Computed values

## Cu<sub>2</sub>FeI<sub>4</sub> (I-4)
r2SCAN+rVV10 results
density: 5.41 g/cm³
energy above competing phases: 47 meV/atom
cohesive energy: 2.94 eV/atom

## Na<sub>2</sub>HgSiTe<sub>4</sub> (I-42m)
r²SCAN results
density: 5.40 g/cm³
energy above competing phases: 37 meV/atom
cohesive energy: 2.57 eV/atom

## MgZnSn<sub>2</sub>Sb<sub>4</sub> (P222<sub>1</sub>), 2/2 SL
HSE06 results
density: 5.097 g/cm³
mean distance to the nearest neighbour: 2.748 Å
lattice constant a: 6.444 Å
lattice constant b: 12.84 Å
lattice constant c: 6.414 Å
mean distance from Zn to its 4 nearest neighbours: 2.689 Å

## Zr3C2Cl2 (P63/mmc)
r²SCAN results
density: 5.06 g/cm³
energy above competing phases: -10 meV/atom
cohesive energy: 6.51 eV/atom
states at Fermi level: 0.07 per eV per atom